Simulation summary

monoclinic SrAuO2 (C2/m, no. 12) by DFT-r2SCAN -> bulk modulus 92 GPa
Pt2Te (P63/mmc) by DFT-r2SCAN -> bulk modulus 163 GPa
tetragonal NaPtPO4 (I4/mcm, no. 140) by MACE-MPA-0+D3(BJ) (machine-learned potential) -> bulk modulus 43 GPa
Rh2GaSn (P4/mmm) by DFT-r2SCAN -> bulk modulus 183 GPa